First-principles data

[HSE06 + spin-orbit coupling] Mg2B24C (P-4n2), conduction electrons: peak relaxation-time-normalized power factor at 300 K = 6.3 ×10¹⁰ W/(m K² s), peak relaxation-time-normalized power factor at 600 K = 21 ×10¹⁰ W/(m K² s), peak relaxation-time-normalized power factor at 900 K = 41 ×10¹⁰ W/(m K² s)
[HSE06] C16H26Cu2N4O12(001) surface (P-1), H termination above H, H, C, O, HO (out of H2O) and C2H, from the bulk band edges: surface EA = 3.46 eV
[r²SCAN] Al5N2PAs2 (R3m), at 8 GPa: lowest zone-center optical phonon frequency (negative if imaginary) = 52.62 1/cm
[SevenNet-0 (machine-learned potential)] V6AlGa (Amm2): lowest zone-center optical phonon frequency (negative if imaginary) = 51.97 1/cm
[strained cells' stresses (r2SCAN+rVV10)] K2GeSe4 (P21/c): longitudinal modulus M passed to AMSET = 29 GPa
[r²SCAN] PdCo5 (Cmmm): average imaginary part of the interband relative permittivity (800–2500 nm) = 38
[r2SCAN+rVV10] TiMoS2TeSe (P3m1), 1 + 1 superlattice: mean atomic volume = 21.1 Å3/atom
[LDA] half-Heusler titanium cobalt antimonide: bulk modulus B0 = 168 GPa